- KBiF6 (P42/mcm): PBEsol cell volume V 285.6 Å³, number of formula units Z 2
- Mn2ZnN (Cmcm): r2SCAN volume of the conventional unit cell 187.8 Å³, number of formula units Z 4
- Na2ZnPo2 (Ibam): r2SCAN+rVV10 volume of the unit cell 603.8 Å³, number of formula units Z 4
- CuS (R3m): PBE unit cell volume (hexagonal axes) 282.2 Å³, number of atoms in the cell 18
- O'3-NaNiO2: PET-OMat-S (machine-learned potential) cell volume V 81.83 Å³, number of atoms in the cell 8
- Pt2ZnAl (P4/mmm): r2SCAN unit cell volume (Z = 1) 57.00 Å³
- zinc-blende GaN: r2SCAN+D4 unit-cell volume (Z = 4) 90.08 Å³
- HfZr3SSe7 (P3m1): PET-OMat-S+D3(BJ) (machine-learned potential) unit-cell volume 288.3 Å³, number of formula units Z 1
- Cs2CoCrS4 (Fddd): r2SCAN+rVV10 conventional cell volume 1802 Å³, number of atoms in the cell 64
- Bi2Te3 (R-3m): PBE+D3(BJ) unit cell volume (hexagonal axes) 504.3 Å³, number of formula units Z 3
- La2RuB10 (Pbam): r2SCAN unit cell volume 283.7 Å³, number of formula units Z 2
- CoIn4Cu5 (P3m1): r2SCAN unit cell volume 170.7 Å³, number of atoms in the cell 10, volume per atom 17.07 Å³
- CaCoF4 (P2/c): r2SCAN+U unit cell volume (12 atoms) 149.9 Å³
- Hf3GeO8 (Pmmm): BEEF-vdW unit cell volume 145.4 Å³, number of formula units Z 1
- Ti2N (Fddd): GFN1-xTB (tight binding) unit-cell volume 293.6 Å³, number of formula units Z 8
- AlNbO4 (P-4m2): PBE cell volume 60.32 Å³, number of atoms in the cell 6
- HfZrNi6 (P-6m2): MS2 conventional cell volume 99.71 Å³, number of formula units Z 1
- NaH2N (P-421m): rVV10 conventional cell volume (8 atoms) 78.07 Å³, volume per atom 9.759 Å³
- Pt4S2Se3Te3 (P3m1): vdW-DF-cx volume of the conventional unit cell (12 atoms) 255.2 Å³
- TaTiSi (Cmcm): r2SCAN+rVV10 volume of the conventional unit cell 188.1 Å³, number of atoms in the cell 12
- VNbO4 (C2/m): r2SCAN volume of the unit cell (24 atoms) 306.0 Å³
- SrFe5NbO11 (P63mc): r2SCAN+U volume of the conventional unit cell 408.2 Å³, number of atoms in the cell 36
- CaNiGeH (P4/nmm): PBEsol volume of the conventional unit cell 117.2 Å³, number of formula units Z 2
- WRh2Al (P4/mmm): PBEsol unit cell volume (Z = 1) 55.05 Å³
- Nb2WMoSe8 (Pmm2): r2SCAN+D3(BJ) cell volume V 254.8 Å³, number of atoms in the cell 12, volume per atom 21.23 Å³
- Ga2AlAsTe3 (Cm): PBEsol unit cell volume 392.7 Å³, number of formula units Z 2
- CoAu3Cu (C2/c): r2SCAN (remark: not the ground state; doubtful) volume of the unit cell 307.0 Å³, number of atoms in the cell 20
- Au2GaPb2 (Cmc21): PBEsol unit-cell volume 497.7 Å³, number of atoms in the cell 20, volume per atom 24.88 Å³
- Ni4SiGe3 (Pm): PBEsol unit cell volume 102.4 Å³, number of atoms in the cell 8
- MnPd3Co3Pt (P4mm): PBEsol unit cell volume (8 atoms) 104.2 Å³, volume per atom 13.02 Å³
- La2Lu3ZrGa4 (C222): PBEsol unit cell volume (Z = 2) 489.9 Å³
- Pd12Cu6Sn (R-3): r2SCAN volume of the unit cell (hexagonal axes) 808.3 Å³, number of atoms in the cell 57, volume per atom 14.18 Å³